Computed values

r2SCAN gives PdPt3Ga (Cmcm, #63) an interband contribution to ε_2 at 3 eV of 13 and an interband contribution to ε_2 at 5 eV of 5.9.
r2SCAN gives Ca2RuGa3 (P63/mmc) an interband contribution to ε_2 at 0.5 eV of 68, an interband contribution to ε_2 at 0.75 eV of 47, an interband contribution to ε_2 at 1 eV of 21, an interband contribution to ε_2 at 1.25 eV of 15, an interband contribution to ε_2 at 1.5 eV of 14 and an interband contribution to ε_2 at 2 eV of 21.
r2SCAN predicts that HfPt2Au (P4/mmm) has an interband contribution to ε_2 at 0.5 eV of 2.9, an interband contribution to ε_2 at 0.75 eV of 6.4, an interband contribution to ε_2 at 1 eV of 7.9, an interband contribution to ε_2 at 1.25 eV of 12, an interband contribution to ε_2 at 1.5 eV of 12 and an interband contribution to ε_2 at 2 eV of 21.
r2SCAN gives MgCoB (P4/nmm) an interband contribution to ε_2 at 0.5 eV of 15, an interband contribution to ε_2 at 0.75 eV of 17, an interband contribution to ε_2 at 1 eV of 22, an interband contribution to ε_2 at 1.25 eV of 56, an interband contribution to ε_2 at 1.5 eV of 28 and an interband contribution to ε_2 at 2 eV of 17.
r2SCAN predicts that Y2ScIn9 (P4/mmm, #123) has an interband contribution to ε_2 at 0.5 eV of 50, an interband contribution to ε_2 at 0.75 eV of 21, an interband contribution to ε_2 at 1 eV of 38, an interband contribution to ε_2 at 1.25 eV of 43, an interband contribution to ε_2 at 1.5 eV of 39 and an interband contribution to ε_2 at 2 eV of 28.
r2SCAN+rVV10 predicts that BaPtBiAs (Cmcm, #63) has an interband contribution to ε_2 at 0.5 eV of 67, an interband contribution to ε_2 at 0.75 eV of 40, an interband contribution to ε_2 at 1 eV of 20, an interband contribution to ε_2 at 1.25 eV of 15, an interband contribution to ε_2 at 1.5 eV of 11 and an interband contribution to ε_2 at 2 eV of 10.
r2SCAN predicts that Sr5In5Sn (P-6m2, #187) has an interband contribution to ε_2 at 0.5 eV of 28, an interband contribution to ε_2 at 0.75 eV of 22, an interband contribution to ε_2 at 1 eV of 33, an interband contribution to ε_2 at 1.25 eV of 38, an interband contribution to ε_2 at 1.5 eV of 31 and an interband contribution to ε_2 at 2 eV of 21.
r2SCAN gives MgHfCoRh (F-43m, #216) an interband contribution to ε_2 at 3 eV of 11 and an interband contribution to ε_2 at 5 eV of 10.
r2SCAN predicts that MgIn5Sn (P4/mmm, #123) has an interband contribution to ε_2 at 3 eV of 6.5 and an interband contribution to ε_2 at 5 eV of 1.5.
r2SCAN gives Ag3Au4In (I4/mmm) an interband contribution to ε_2 at 3 eV of 6.0 and an interband contribution to ε_2 at 5 eV of 3.8.
r2SCAN predicts that Gd3OsAl3Ge2 (P-62m, #189) has an interband contribution to ε_2 at 0.5 eV of 12, an interband contribution to ε_2 at 0.75 eV of 10, an interband contribution to ε_2 at 1 eV of 13, an interband contribution to ε_2 at 1.25 eV of 16, an interband contribution to ε_2 at 1.5 eV of 18 and an interband contribution to ε_2 at 2 eV of 18.
r2SCAN gives PaCu2Sn (P63/mmc, #194) an interband contribution to ε_2 at 3 eV of 16 and an interband contribution to ε_2 at 5 eV of 12.